Simulation summary

According to r2SCAN meta-GGA, LiSr$_{2}$CuAs$_{2}$ (P$\bar{6}$m2) has a unit-cell volume (6 atoms) of 137.3 Å³ and a volume per atom of 22.89 Å³.

According to MACE-MPA-0 (machine-learned potential), ScInO$_{3}$ (R$\bar{3}$) has a unit-cell volume (hexagonal axes) of 405.6 Å³ and a number of formula units Z of 6.

According to MACE-MPA-0 (machine-learned potential), Pb3SSe2 (P-3m1) has a unit-cell volume of 175.4 Å³ and a number of atoms in the cell of 6.

At the SevenNet-0 (machine-learned potential) level, Cd$_{2}$Pt$_{3}$Si (R$\bar{3}$m) shows a unit-cell volume (hexagonal axes, Z = 3) of 306.3 Å³.

At the r2SCAN meta-GGA level, MnTi$_{2}$S$_{4}$ (C2/m) (remark: doubtful) shows a unit-cell volume of 248.4 Å³, a number of formula units Z of 2 and a volume per atom of 17.74 Å³.

According to r²SCAN+rVV10, LaNiAuGa (R3m) has a unit-cell volume (hexagonal axes, Z = 3) of 241.9 Å³.

At the DFT (PBE) level, Sc$_{2}$InHf$_{2}$N$_{5}$ (R$\bar{3}$m) shows a unit-cell volume (hexagonal axes, 30 atoms) of 393.8 Å³.

At the r2SCAN meta-GGA level, Ba$_{3}$Ga$_{4}$O$_{9}$ (C2) shows a unit-cell volume of 562.6 Å³ and a number of atoms in the cell of 32.

According to EAM (force field), B2 PdAl (Pm-3m) has a unit-cell volume of 32.17 Å³ and a number of formula units Z of 1.

At the DFT (PBEsol) level, NbAl$_{3}$ (P4/mmm) shows a unit-cell volume (Z = 1) of 65.55 Å³.

At the vdW-DF-cx level, ordered In$_{0.75}$Ga$_{0.25}$N (P3m1) shows a unit-cell volume (8 atoms) of 119.1 Å³.

At the r2SCAN meta-GGA level, Sc$_{3}$Te$_{2}$S$_{2}$ (C2/m) shows a unit-cell volume (14 atoms) of 333.8 Å³.

At the DFT (PBEsol) level, La$_{4}$Sn$_{2}$Pb (I$\bar{4}$2d) shows a unit-cell volume (28 atoms) of 912.4 Å³ and a volume per atom of 32.58 Å³.

According to r2SCAN meta-GGA, ZnPdF$_{6}$ (R$\bar{3}$) has a unit-cell volume (hexagonal axes, 24 atoms) of 289.9 Å³.

According to HSE06 hybrid DFT, IrNi$_{6}$Au (P4/mmm) has a unit-cell volume (8 atoms) of 101.5 Å³.

At the r²SCAN+rVV10 level, BaLu$_{2}$S$_{4}$ (Cmcm) shows a unit-cell volume of 681.5 Å³ and a number of atoms in the cell of 28.